{"formula": "tetragonal ScPd6In", "sg": "P4/mmm, no. 123", "xc": "DFT-r2SCAN", "convex hull distance ΔE_hull [meV per atom]": 7, "cohesion energy [eV/atom]": 4.56, "total DOS at the Fermi energy [per eV per atom]": 0.68, "bare Sommerfeld coefficient [mJ/(mol K²)]": 12.88, "ρ_calc [g/cm^3]": 10.46}
{"formula": "Heusler Ru2MnGa", "sg": "Fm-3m", "xc": "DFT-r2SCAN", "vibrational contribution to the entropy at 50 K [J/(mol K)]": 5.6, "vibrational contribution to the entropy at 100 K [J/(mol K)]": 29.2, "vibrational contribution to the entropy at 200 K [J/(mol K)]": 78.0, "vibrational contribution to the entropy at 298 K [J/(mol K)]": 113.2, "vibrational contribution to the entropy at 600 K [J/(mol K)]": 180.0, "vibrational contribution to the entropy at 1000 K [J/(mol K)]": 230.4}
{"formula": "monoclinic Ca2Ir2InGa3", "sg": "Cm, no. 8", "xc": "DFT-r2SCAN", "convex hull distance ΔE_hull [meV per atom]": 41, "cohesion energy [eV/atom]": 4.29, "total DOS at the Fermi energy [per eV per atom]": 0.49, "bare Sommerfeld coefficient [mJ/(mol K²)]": 9.20, "ρ_calc [g/cm^3]": 8.17, "heat of formation with spin-orbit effects included [eV/atom]": -0.615}
{"formula": "tetragonal LaPdGa3", "sg": "I-4m2, no. 119", "xc": "DFT-r2SCAN", "convex hull distance ΔE_hull [meV per atom]": 47, "cohesion energy [eV/atom]": 4.08, "total DOS at the Fermi energy [per eV per atom]": 0.38, "bare Sommerfeld coefficient [mJ/(mol K²)]": 4.45, "ρ_calc [g/cm^3]": 7.67}